According to DFT-r2SCAN, PbFCl-type NdSF has a mean on site force constant (Nd) of 157 N/m, a mean on site force constant (S) of 117 N/m and a mean on site force constant (F) of 82 N/m.

At the r2SCAN with spin–orbit coupling level, CaP$_{2}$ in No. 14 (remark: The undoped crystal's own electrons and holes change the coefficient by 10 μV/K or more up to 10¹⁸ per cm³ at 900 K, and the second set's often at heavier doping and lower temperature too. Those values hang on the gap, and on giving electrons and holes the same relaxation time. r2SCAN usually makes a gap too narrow. HSE06 gives these bands a gap of 1.52 eV) shows a undoped Seebeck coefficient (600 K) of 77 μV/K and a undoped Seebeck coefficient (900 K) of 26 μV/K.

At the DFT-r2SCAN level, Y$_{2}$IrCu$_{3}$Ga$_{4}$ in No. 115 shows a formation energy of -0.56 eV per atom.

According to r2SCAN+rVV10, Pb$_{8}$Tb$_{18}$MnI$_{18}$ in No. 8 (remark: 4f moments left out) has a largest atomic moment of 4.04 μB, a magnetisation of 0.00 T and a lead of parallel spins over the best other order of -8 meV per magnetic atom.

At the r2SCAN with HSE06 band edges level, the Zn vacancy (VZn) in Mg$_{3}$ZnO$_{4}$ in No. 8 shows a transition level above valence band (-1/-2) of 2.74 eV and a transition level below conduction band (-1/-2) of 1.58 eV.

According to DFT-r2SCAN, NiPt$_{3}$ in No. 166 has a formation energy of -0.10 eV per atom.

According to PET-OMat-S (machine-learned potential), the (110) surface of RuCo4Ni3 in Pmm2 (6.1 Å film) has a surface energy of 2.08 J/m².

According to DFT-r2SCAN, CuNiTe in F-43m has a states at the Fermi level per eV per atom of its element (Cu 3d) of 0.21, a states at the Fermi level per eV per atom of its element (Ni 3d) of 0.63, a states at the Fermi level per eV per atom of its element (Te 5s) of 0.037 and a states at the Fermi level per eV per atom of its element (Te 5p) of 0.48.

According to DFT-r2SCAN, TiAgZn in No. 129 has a nearest neighbours (Ag–Zn) of 2.77 Å and a nearest neighbours (Ti–Ti) of 2.82 Å.

At the r2SCAN+U level, Sr$_{6}$Ni$_{5}$O$_{15}$ in No. 155 (300 K) shows a lattice thermal conductivity within one 100 nm grain (a) of 1.4 W/(m K), a lattice thermal conductivity within one 100 nm grain (b) of 1.4 W/(m K) and a lattice thermal conductivity within one 100 nm grain (c) of 2.7 W/(m K).

At the DFT-r2SCAN level, Mg$_{8}$Cu in No. 139 shows a plasma frequency of 6.68 eV, a rms Fermi velocity of 9.83 ×10⁵ m/s, a resistivity times mean free path of 11.5 ×10⁻¹⁶ Ω m², a lowest plasma frequency of 6.58 eV, a highest plasma frequency of 6.74 eV and a resistivity times mean free path along best axis of 11.4 ×10⁻¹⁶ Ω m².

At the r2SCAN with spin–orbit coupling level, MnNiAs$_{4}$ in No. 10 shows an orbital moments (spins along b, Ni) of -0.001 μB.